Calculated properties

compound & symmetry & case & theory & remark & formation energy per atom [eV atom⁻¹] & observed \\
\hline
orthorhombic VMoB3 & Amm2, No. 38 & 1/1 superlattice & DFT (r2SCAN) & - & -0.6 & - \\
monoclinic CsK2TcBr8 & P2/m, No. 10 & - & r²SCAN+rVV10 & - & -1.3 & - \\
monoclinic InGeF5 & C2/m, No. 12 & - & r²SCAN+rVV10 & - & -2.4 & - \\
tetragonal TiCo4Al3 & I4/mmm, No. 139 & - & optB88-vdW & doubtful: it includes the strain energy of another functional's geometry & -0.6 & - \\
tetragonal ZnCd2STe2 & I-4m2, No. 119 & - & DFT (LDA) & - & -0.5 & - \\
orthorhombic Ti3IrCu2 & Cmmm, No. 65 & - & DFT (r2SCAN) & - & -0.4 & - \\
orthorhombic TaWMo2 & Imm2, No. 44 & - & DFT (r2SCAN) & - & -0.1 & - \\
triclinic ordered BeZn1.5Cd0.5Se2Te & P1, No. 1 & - & DFT (PBEsol) & - & -0.6 & - \\
monoclinic MgAg2Ga2 & C2/m, No. 12 & - & DFT (r2SCAN) & - & 0.0 & - \\
rhombohedral Hg3S2Se & R3m, No. 160 & - & DFT (PBEsol) & - & -0.2 & - \\
orthorhombic CuScSnS3 & Pnma, No. 62 & - & DFT (r2SCAN) & - & -1.1 & - \\
(C2H10N2)Br2 & C2/m & - & r²SCAN+rVV10 & - & -0.4 & - \\
TlCrO2Cl2 & Pmm2 & - & vdW-DF2 & - & -1.3 & - \\
CuFeRh2O5 & P63/mmc & - & r²SCAN+U+rVV10 & - & -1.1 & - \\
RhSiSe & P213 & - & r²SCAN+rVV10 & - & -0.4 & - \\
stannite copper cadmium tin selenide & - & - & BLYP & - & -0.4 & - \\
ScTiP2 & I41/amd & - & hybrid DFT (HSE06) & doubtful: it includes the strain energy of another functional's geometry & -1.4 & - \\
monoclinic Li4Al8Nb3VN16 & P2_1, No. 4 & - & DFT (r2SCAN) & - & -1.3 & - \\
orthorhombic ScPtSi & Pnma, No. 62 & - & DFT (r2SCAN) & - & -1.3 & - \\
rhombohedral Ag2MgMn2O6 & R-3, No. 148 & - & r²SCAN+U & - & -1.6 & - \\
tetragonal LaAg4In8 & I4/mmm, No. 139 & - & DFT (r2SCAN) & - & -0.2 & - \\
C7H5BiMoO2 & C2/c & - & r²SCAN+rVV10 & - & -0.2 & - \\
tetragonal CsSnBr3 (caesium tin bromide) & I4/mcm, No. 140 & - & DFT (LDA) & - & -1.6 & - \\
orthorhombic InI (indium monoiodide) & Cmcm, No. 63 & - & HSEsol & - & -0.5 & formation enthalpy = -116.3 kJ/mol (298 K) \\